Cu2SnBr6 in #148, at 4 GPa | rVV10 | lowest zone-centre optic mode frequency (negative when imaginary) 39.88 cm-1